Computed values

Task: estimate the r2SCAN result for TcLaNaO₄ [Aem2].
Answer: ρ 5.77 g/cm3, formation energy ΔE_cp relative to the most competing phases 31 meV/atom and cohesion energy 5.70 eV/atom